We ran a dielectric-dependent hybrid+SOC on the β-Al0.25In0.25Ga1.5O3/β-AlIn0.5Ga0.5O3 heterojunction, (−201) orientation, at the in-plane lattice constant of β-Ga2O3 and found that its CBO (β-AlIn0.5Ga0.5O3 − β-Al0.25In0.25Ga1.5O3) is 0.187 eV, its computed band gap Eg of β-Al0.25In0.25Ga1.5O3 is 5.05 eV and its computed band gap Eg of β-AlIn0.5Ga0.5O3 is 5.13 eV.